DFT results

AgCuAl2S4 (I-42m), +1% biaxial strain in the (001) plane
functional: DFT-r2SCAN
conduction-band effective mass: 0.25 mₑ